Calculated properties

r2SCAN with HSE06 band edges predicts that LaSn3/Si(110) (remark: this method failed its lab check) has an n-type Schottky barrier height of 0.57 eV and a p-type Schottky barrier height of 0.55 eV. r2SCAN predicts that a random substitutional alloy of Ni2Hf0.25Ta0.75Al in Fm-3m, cubic has an enthalpy of mixing of -3.9 meV atom⁻¹, a regular-solution interaction parameter of -0.084 eV per shared site, a crystal density of 10.17 g/cc and a relative volume deviation from Vegard's law of 0.1 %. r2SCAN + SOC gives electrons in CsTa(PO4)2 in C2/m a maximum PF/τ at 300 K of 6.2 ×10¹⁰ W/(m K² s), a maximum PF/τ at 600 K of 15 ×10¹⁰ W/(m K² s) and a maximum PF/τ at 900 K of 21 ×10¹⁰ W/(m K² s). WC predicts that Y2AuMg in Fm-3m, cubic (+2% (111) biaxial strain) has a theoretical energy band gap of 0.00 eV. r2SCAN gives Li2Cu4S3 in C2/m, monoclinic an effective mass of electrons of 1.20 mₑ. RPA+ on HSE06's orbitals gives C migration by the interstitial mechanism in AlN (wurtzite, charge -2) (remark: In r2SCAN a form with the displaced host atom further from the guest, or the host further rearranged, lies up to 0.1 eV below the lowest compact form; this method missed its lab check) a migration barrier in all three dimensions of 1.71 eV. vdW-DF-cx predicts that BaLaNb2O6 in P4/mmm has a DOS within ~0.2 eV of EF of 0.361 states/eV per atom. r2SCAN predicts that CaCuGe in P63/mmc has a Ca 3d projected DOS at the Fermi level (states/eV per Ca atom) of 0.30, a Cu 3d projected DOS at the Fermi level (states/eV per Cu atom) of 0.18, a Ge 4s projected DOS at the Fermi level (states/eV per Ge atom) of 0.016 and a Ge 4p projected DOS at the Fermi level (states/eV per Ge atom) of 0.86. r2SCAN+rVV10 predicts that Sn3S2Te4 in P3m1, trigonal has a DOS within ~0.2 eV of EF of 0.218 states/eV per atom. r2SCAN gives I-type YbIr2Si2 an on-site magnetic moment m_Yb of 0.26 μ_B. r2SCAN + SOC gives FeAuO4 in I41md, tetragonal a mL(Au) with spins along the c direction of 0.020 μ_B and an Au orbital magnetic moment (spin quantization axis along [1 −1 0]) of 0.014 μ_B. r2SCAN gives RbHSeO4 in P212121 an effective hole mass parallel to a of 45 mₑ.